When tetragonal Ba5MgAu2 [I4/mcm] is calculated with DFT (r2SCAN), the M_tot is 0.07 μB per formula unit. We ran DFT (PBEsol) on tetragonal Hf2Zr2O [P4/mmm] and found that its net magnetic moment is 0.00 μB/formula unit. We ran hybrid DFT (HSE06) on tetragonal BeIn2S4 [I-42m] and found that its net magnetic moment is 0.00 μB per formula unit. When tetragonal NdBiSbO4I [I4/mmm] is calculated with DFT (r2SCAN) (remark: another spin order may be lower), the net magnetic moment is 3.00 μB per formula unit. When tetragonal Sr3Hg2Tl [P4/mmm] is calculated with DFT (r2SCAN), the magnetic moment is 0.00 μB/formula unit. We ran r²SCAN+rVV10 on monoclinic K2VSbS5 [P21/m] and found that its net magnetic moment is 0.00 μB per formula unit. When Ba4Bi2CdZnO12 [R-3m] is calculated with r²SCAN+rVV10, the net magnetic moment is 0.00 μB/formula unit. We ran optB86b-vdW on orthorhombic PbSe [Cmcm] and found that its total magnetization per formula unit is 0.00 μB. We ran DFT (r2SCAN) on YCu [Pm-3m] and found that its net moment per formula unit is 0.00 μB. We ran DFT (r2SCAN) on trigonal NaLuMnSc2F12 [P3] (remark: the magnetic order is undecided) and found that its magnetic moment per formula unit is 5.00 μB. When monoclinic Tl3Ag2SbTe4 [C2/m] is calculated with r²SCAN+rVV10, the M_tot is 0.00 μB per formula unit. We ran DFT (PBEsol) on KTbS2 [R-3m] (remark: other calculations of this phase find no net moment) and found that its net moment is 6.0 μB/formula unit.